Calculated properties

K₃Rh₈Sb₈ in #139; r2SCAN+rVV10; conventional cell volume 974.3 Å³; number of formula units Z 2
D03-ordered triiron aluminide; DFT (r2SCAN); conventional cell volume 193.7 Å³; number of atoms in the cell 16
InGa3BP5 in R3m; DFT (r2SCAN); conventional cell volume (hexagonal axes, Z = 3) 587.0 Å³
L10 FeNi in #123; DFT-PBEsol; conventional cell volume 21.49 Å³; number of atoms in the cell 2